Within HSE06, Lu2 N9 Sc7 [R-3] is found to have a magnetic moment per atom of 0.0 μB/atom.

Sb on Ge's site in Ge5Si11 [Cm] (site 2a at 0.87 0 0.06) was studied in r2SCAN with HSE06 band edges, where its donor level (+/0) above Ev equals 1.02 eV and its donor level (+/0) below Ec equals 0.03 eV.

Within r2SCAN+U, MnV3(PO4)6 [P1] is found to have a Mn atomic magnetic moment μ(Mn) of 2.59 μB.

Within r2SCAN+rVV10, Y3SnSe2 [C2/c] is found to have a D(EF) of 0.27 per eV per atom.

Within r2SCAN+rVV10, Ga1 Se2 [P-1] is found to have an exfoliation energy per unit area of 17.3 meV/Å^2, an energy cost per atom of exfoliating a layer of 87 meV/atom, an ionisation energy I of the free-standing layer of 4.92 eV, a monolayer electron affinity χ of 3.82 eV and a monolayer thickness t (top to bottom atomic plane) of 2.98 Å.

Within r2SCAN, Eu1 Y3 [Imm2] is found to have a 5d-projected electron count per Eu site in the occupied bands of 1.8, a Eu 5d-band center vs. EF (occupied states) of -1.08 eV, a 4f-projected electron count per Eu site in the occupied bands of 6.8, a Eu 4f-band center vs. EF (occupied states) of -0.55 eV, a 4d-projected electron count per Y site in the occupied bands of 1.9 and an Y 4d-band center vs. EF (occupied states) of -0.92 eV.

Suzuki phase Na6MnCl8 was studied in r2SCAN+U, where its splitting between the top valence band and the next same-spin band equals 0.03 eV.

Within r2SCAN+U, Ca2 O6 Ti1 W1 [P2_1/c] is found to have an elastic constant C44 of 92.9 GPa, an elastic constant C55 of 68.8 GPa, an elastic constant C66 of 111 GPa, an elastic constant C15 of 0.6 GPa, an elastic constant C25 of -0.2 GPa and an elastic constant C35 of 10.3 GPa.

strontium indium oxide [I4/mmm] was studied in PBEsol+D3(BJ), where its bulk modulus K equals 132 GPa.

Within r2SCAN, B6 Os7 U4 [Im-3m] is found to have a bulk modulus K of 256 GPa.

Co5NiPt6 [Immm] was studied in r2SCAN, where its density of states at the Fermi energy including spin-orbit interaction equals 0.72 per eV per atom and its cohesive energy Ec including the spin-orbit interaction equals 5.01 eV per atom.

Within r2SCAN+U, K2 O12 Pu3 Rh1 [P1] is found to have a depth of the other spin channel's band edge below the valence band maximum of 0.22 eV and a conduction band edge splitting ΔEc between spin channels of 0.43 eV.